At the r²SCAN+rVV10 level, Ge2 S6 Si1 (Pna21) shows a net magnetic moment μ of 0.00 μB/atom. At the r²SCAN+U+rVV10 level, Cl4 Co1 Zn1 (C2221) shows a net magnetic moment μ of 0.00 μB/atom. According to r²SCAN, Ag2 F6 Ru1 (P42/mnm) has a net magnetic moment μ of 0.22 μB/atom. According to r²SCAN, CeRhSn2 (Cmcm) has a net magnetic moment μ of 0.00 μB/atom. At the GGA-PBEsol level, HoAgTe2 (P-421m) shows a net magnetic moment μ of 0.97 μB/atom. At the r²SCAN level, Al1 Cu2 Ni5 (I4/mmm) shows a net magnetic moment μ of 0.22 μB/atom. At the mBEEF level, Cr1 F6 Pb1 (R-3m) shows a net magnetic moment μ of 0.25 μB/atom. At the r²SCAN level, Co3 Fe1 Mn1 Ni3 (Amm2) shows a net magnetic moment μ of 1.68 μB/atom. According to r²SCAN, Fe3Pt12Cu (P4/mmm) has a net magnetic moment μ of 0.89 μB/atom. At the r²SCAN level, U2Rh2In (P4/mbm) shows a net magnetic moment μ of 0.78 μB/atom. According to r²SCAN, Cr1 Cu6 O8 (Fm-3m) has a net magnetic moment μ of 0.13 μB/atom. According to r²SCAN, Pt2 Ta1 Ti1 (P4/mmm) has a net magnetic moment μ of 0.00 μB/atom. At the r²SCAN level, Bi2 Co3 O9 (I23) shows a net magnetic moment μ of 0.21 μB/atom. According to r²SCANh, WSb14O24 (P1) has a net magnetic moment μ of 0.00 μB/atom. At the r²SCAN+rVV10 level, Ce4O4I3Br (P4mm) shows a net magnetic moment μ of 0.33 μB/atom. According to rev-vdW-DF2, La3 Si2 (P4/mbm) has a net magnetic moment μ of 0.00 μB/atom.